DFT results

Task: estimate the DFT-r2SCAN result for SrMgPt₂In [I4̄m2].
Answer: convex hull distance ΔE_hull 34 meV atom⁻¹, atomisation energy per atom 4.31 eV/atom, N(E_F) 0.40 per eV per atom, unrenormalized Sommerfeld coefficient γ_0 4.65 mJ/(mol K²), mass density 9.20 g/cm^3 and formation energy per atom including spin-orbit coupling -0.829 eV/atom

Q: What does DFT-r2SCAN give for alpha-potassium alanate (KAlH4)?
A: The vibrational entropy at 50 K is 15.0 J/(mol K), the vibrational entropy at 100 K is 40.8 J/(mol K), the vibrational entropy at 200 K is 81.0 J/(mol K), the vibrational entropy at 298 K is 111.6 J/(mol K), the vibrational entropy at 600 K is 180.6 J/(mol K) and the vibrational entropy at 1000 K is 243.0 J/(mol K).

Task: estimate the DFT-r2SCAN result for La₂PdPt₄Al₃ [P4̄m2].
Answer: convex hull distance ΔE_hull 81 meV atom⁻¹, atomisation energy per atom 5.65 eV/atom, N(E_F) 0.40 per eV per atom, unrenormalized Sommerfeld coefficient γ_0 9.3 mJ/(mol K²), mass density 10.66 g/cm^3 and formation energy per atom including spin-orbit coupling -1.087 eV/atom

Task: estimate the DFT-r2SCAN result for BaGdO₃ [R3̄c].
Answer: convex hull distance ΔE_hull 122 meV atom⁻¹, atomisation energy per atom 5.86 eV/atom, N(E_F) 0.28 per eV per atom, unrenormalized Sommerfeld coefficient γ_0 3.25 mJ/(mol K²) and mass density 6.80 g/cm^3